* tetragonal ZnSnSb2 in P-4m2: DFT-HSE06 calculated band gap 0.1 eV [measured: ZnSnSb2 (chalcopyrite, I-42d): band gap 0.4 eV]
* Ag2Cd2InGa in Pm: r²SCAN+SOC calculated band gap 0.0 eV
* monoclinic Ge3S2I2 in C2/m, sheet, 2 layers: r²SCAN+rVV10 calculated band gap 1.2 eV
* trigonal Hf4V3C3Cl8 in P-3m1: DFT-r2SCAN calculated band gap 0.0 eV